Crystal  Space group  Method  Result
SnOs  P213  r²SCAN  unit cell volume (Z = 4) 139.5 Å³
A-type Y2O3  P-3m1  PBEsol  volume of the unit cell 66.25 Å³; number of formula units Z 1
AlNiRuZr  F-43m  PET-OMat-S (machine-learned potential)  unit cell volume (Z = 4) 240.8 Å³
MgHfGa2  P4/mmm  MS2  volume of the conventional unit cell (4 atoms) 69.48 Å³; volume per atom 17.37 Å³
CuYOS  R-3m  PBEsol  cell volume (hexagonal axes) 358.8 Å³; number of formula units Z 6
Ti2RbPCl6  P4/mmm  PBEsol  volume of the unit cell (10 atoms) 232.8 Å³
RbCdUBr6  P-31c  r²SCAN+U  volume of the unit cell (Z = 2) 711.5 Å³
WNiB2  Pm  HSE06  unit cell volume 36.91 Å³; number of formula units Z 1; volume per atom 9.227 Å³
AgGa5S8  F-43m  r²SCAN  cell volume 1079 Å³; number of atoms in the cell 56
Au2TbCa2As2  R-3m  r²SCAN  unit cell volume (hexagonal axes) 541.6 Å³; number of formula units Z 3; volume per atom 25.79 Å³
dry ice (CO2)  -  optB88-vdW  unit-cell volume 158.3 Å³; number of atoms in the cell 12
Cu6AsN  Fm-3m  TPSSh  unit-cell volume 585.3 Å³; number of atoms in the cell 32; volume per atom 18.29 Å³
Pt2K3O4  Cmcm  r²SCAN  cell volume V (36 atoms) 648.0 Å³
TaCoCu4  F-43m  r²SCAN  conventional cell volume (Z = 4) 293.0 Å³
CrNbN2  P-6m2  r²SCAN  unit cell volume 38.50 Å³; number of formula units Z 1; volume per atom 9.626 Å³
NaCuO  I4/mmm  PBEsol  cell volume 358.1 Å³; number of atoms in the cell 24